First-principles data

formula & symmetry & functional & result \\
\hline
Cr₅B₃ & I4/mcm & optB88-vdW & unit cell volume 293.8 Å³; number of atoms in the cell 32 \\
Sr₄PSbI₂ & P2/m & GGA-PBEsol & unit cell volume (8 atoms) 287.8 Å³; volume per atom 35.97 Å³ \\
NiNbP2 & P63/mmc & r²SCAN+rVV10 & unit cell volume 111.4 Å³; number of atoms in the cell 8 \\
NaAgBaFeV₂O₈ & P3m1 & GGA-PBEsol & unit cell volume 176.7 Å³; number of formula units Z 1 \\
WB₂ & R-3m & HSE12s+SOC & unit cell volume (hexagonal axes, 18 atoms) 162.0 Å³; volume per atom 9.001 Å³ \\
YSc₄N₅ & I4/m & LDA & unit cell volume 230.6 Å³; number of formula units Z 2 \\
Ba4TiSn3S12 & I4mm & SevenNet-l3i5 (machine-learned potential) & unit cell volume 1102 Å³; number of formula units Z 2 \\
Ta2W3N5 & Amm2 & r²SCAN & unit cell volume (20 atoms) 209.4 Å³ \\
CaAl₂Si₂O₈ & P-3 & r²SCAN & unit cell volume 166.5 Å³; number of formula units Z 1 \\
Sr₂BaBN₃ & P4/mmm & PET-MAD-S 1.6 (machine-learned potential) & unit cell volume (7 atoms) 132.3 Å³ \\
Ba₂ZrTiS₆ & Fm-3m & BLYP & unit cell volume (40 atoms) 1009 Å³ \\
Nb3W3Al2 & R32 & GGA-PBE & unit cell volume (hexagonal axes) 396.5 Å³; number of formula units Z 3; volume per atom 16.52 Å³ \\